Computed values

Task: estimate the hybrid DFT (HSE06) result for H(i) in Tl3SbS3 in R3m, no. 160.
Answer: transition level above valence band (+1/-1) 1.47 eV and transition level below conduction band (+1/-1) 0.46 eV

Q: What does hybrid DFT (HSE06) give for F on O's site in Ag2InAlO4 in P-3m1 (site 2d at 1/3 2/3 0.09)?
A: The transition level above valence band (+1/0) is 1.99 eV and the transition level below conduction band (+1/0) is 0.06 eV.

Task: estimate the DD-RSH-CAM result for V(Se) in ordered BeSe0.5S0.5 in I-42d, no. 122 (remark: further charges may be stable).
Answer: transition level above valence band (+2/+1) 2.38 eV, transition level below conduction band (+2/+1) 1.83 eV, transition level above valence band (+1/0) 2.52 eV and transition level below conduction band (+1/0) 1.70 eV

Q: What does DFT (r2SCAN) give for the Ta(Hf)–Al(Hf) center in ordered Hf0.5Zr0.5O2 in Pc, no. 7 (alloy with ordered site occupancy) (remark: the host may rearrange around Al_Hf–Ta_Hf(+2))?
A: The transition level above valence band (+2/+1) is -0.22 eV.